Computed values

Formula & Symmetry & Theory & Remark & Extinction coefficient at 589 nm \\
\hline
Al$_{2}$Co$_{3}$Ta & P4/mmm & r2SCAN & doubtful: two programs disagree under PBEsol & 2.859 \\